First-principles data

[first-order quasi-harmonic phonons in HSE06 (with r²SCAN's k-mesh correction)] Al1 K1 Te2 (I4/mcm, tetragonal): KR (300 K, HSE06) = 15.9 GPa, average linear thermal expansion coefficient at 300 K (HSE06) = 30.2 ppm/°C, mode-averaged Gruneisen parameter ⟨γ⟩ from HSE06 at T = 300 K = 1.36, Cp(300 K) from HSE06 = 98.4 J/(mol K), thermal pressure coefficient γV at 300 K calculated with HSE06 = 1.62 MPa/K, quasi-harmonic atomic volume at 300 K (HSE06) = 33.80 A^3/atom
[r2SCAN meta-GGA] Mn1 Zr3 (P4/mmm, tetragonal): distance to the convex hull = 77 meV/atom, cohesive energy Ec = 5.06 eV per atom, DOS at EF = 0.99 per eV per atom, γ_band = 9.36 mJ/(mol K²), density = 6.42 g/cm³